VASP (PBEsol, Makov-Payne) gives +2%-strained Al32Ga16N48 containing Sn as an impurity a depth of the (+/−) level of -0.152 eV and an optical ionisation energy of 0.999 eV. HSE (32% exact exchange) with Kumagai-Oba charge correction gives C-doped Al24Ga24N48 a depth of the (+/−) level of 0.640 eV, an effective correlation energy U of 0.320 eV and an optical ionisation energy of 2.04 eV.